When Ba4As3 (I-43d, #220) (spin-orbit: if heavy) is calculated with DFT-r2SCAN, the logarithmic average phonon frequency ω_log in r2SCAN, including any spin-orbit correction is 8.9 meV, the clean-limit λ_L (r2SCAN, SOC-corrected where applicable) is 157 nm, the ξ_clean (r²SCAN, incl. spin-orbit coupling correction, if any) is 280 nm and the product λ⟨ω²⟩ of EPC constant and mean square phonon frequency in r2SCAN, with any SOC correction is 50 meV². We ran r2SCAN+rVV10 on AgMg(110) on Ga2O3(11−20) (corundum structure) (remark: this method failed its lab check) and found that its reversible work per unit area to separate the interface into two free surfaces is 1.69 J m⁻², its work of adhesion W_ad (at most 2γ_metal) is 1.69 J m⁻² and its equilibrium wetting angle θ_eq is 56 degrees. When a complex of Nb on the Zr site and Y on the Zr site in m-ZrO2 is calculated with DFT-r2SCAN, the (0/−) level relative to the valence band maximum is 3.43 eV and the (−/2−) level relative to the valence band maximum is 3.90 eV. We ran DFT-r2SCAN on Th2CP (R-3m, #166) and found that its Drude plasma energy ħΩ_p is 3.94 eV, its root-mean-square Fermi velocity is 5.65 ×10⁵ m/s, its product of resistivity and mean free path is 18.4 ×10⁻¹⁶ Ω m², its ω_p,min is 3.87 eV, its ω_p,max is 3.97 eV and its resistivity–mean free path product along the best axis is 18.2 ×10⁻¹⁶ Ω m². We ran DFT-r2SCAN on ordered Mg0.8Zn0.2Rh (P4/mmm, #123) and found that its zinc electric field gradient (V_zz) is -0.23 ×10²¹ V/m², its quadrupole asymmetry parameter for zinc is 0.00, its Zn quadrupolar coupling constant C_Q (absolute value) is 0.686 MHz and its highest NQR transition frequency for Zn is 0.206 MHz. When NiMn15O32 (R-3m, #166) is calculated with DFT-HSE06, the max abs(m) in Mn atomic spheres is 2.70 Bohr magnetons. We ran r2SCAN with HSE06 band edges on Cr on the Zr site in ordered PbZr0.25Ti0.75O3 (I4mm, #107) (under the most favorable growth conditions for the defect) and found that its formation energy (charge +2, Fermi level at VBM) is -0.92 eV, its formation energy (charge +1, Fermi level at VBM) is -0.56 eV, its formation energy (charge 0, Fermi level at VBM) is 0.38 eV and its formation energy (charge -1, Fermi level at VBM) is 1.56 eV. We ran DFT-r2SCAN on CaMg3Pt (P21/m, #11) and found that its worst-axis ρ_0λ is 19.3 ×10⁻¹⁶ Ω m². When interstitial Na in amorphous Sc2O3 (mean over sites) is calculated with DFT-HSE06 (remark: this method failed its lab check; a learned potential made the glass; the carrier often lies away from the defect), the (+/0) level relative to the valence band maximum is 4.82 eV and the (+/0) level's depth below the conduction band minimum is 0.66 eV. We ran r2SCAN+SOC on Cr2Pt9Ga (P4/mmm, #123) and found that its spin magnetization is 0.39 T. When Sc3GeS2 (P-3m1, #164) is calculated with DFT-r2SCAN, the density ρ is 3.97 g/cm^3, the decomposition energy ΔE_d (compound minus competing phases) is 47 meV/atom and the density of states at the Fermi level is 0.33 per eV per atom. When Ca5In2Sb6 (Pbam, #55) is calculated with r2SCAN+rVV10, the K/G is 1.69, the longitudinal sound velocity is 3.87 km/s, the shear sound velocity is 2.23 km/s, the average elastic wave velocity v_m is 2.47 km/s, the T_Debye is 236 K and the minimum phonon thermal conductivity is 0.48 W m-1 K-1. We ran DFT-r2SCAN on Co2RhGa4 (I4/mmm, #139) and found that its interband imaginary permittivity ε″ at 3 eV is 9.5 and its interband imaginary permittivity ε″ at 5 eV is 11. We ran r2SCAN+D4 on Ti2GeTe2 (P-3c1, #165) and found that its sliding energy barrier is 0.31 meV Å⁻² and its energy barrier for interlayer sliding at the more resistant gap if two exist is 0.31 meV Å⁻². When FeRuIr2 (I4/mmm, #139) is calculated with DFT-r2SCAN, the mean Bader effective charge Q_B of Fe is 0.77 e, the mean Bader effective charge Q_B of Ru is 0.14 e and the mean Bader effective charge Q_B of Ir is -0.45 e. When Ti2VMo2Tc2 (R-3m) is calculated with DFT-r2SCAN, the density ρ is 8.56 g/cm^3, the atomisation energy per atom is 5.77 eV per atom and the density of states at the Fermi level is 0.519 per eV per atom.